Simulation summary

HSE predicts that the (112) surface of tetragonal rubidium hexaiodotellurate(IV) (outermost layer a half-occupied layer of I, subsurface a half-occupied layer of I and I, from the bulk band edges) has a surface ionization energy of 6.37 eV.